Calculated properties

* K4Fe2O5 (P21/c): r²SCAN+U (remark: without LO-TO splitting) highest zone-center phonon frequency 708 cm⁻¹
* Ca3TaO4 (P2/c): DFT (PBEsol) (remark: without LO-TO splitting) highest zone-center phonon frequency 477 cm⁻¹
* Al2SSe2 (Cc): DFT (PBEsol) (remark: without LO-TO splitting) highest zone-center phonon frequency 482 cm⁻¹
* SrGaH5 (P21): DFT (r2SCAN) (remark: without LO-TO splitting) highest zone-center phonon frequency 1988 cm⁻¹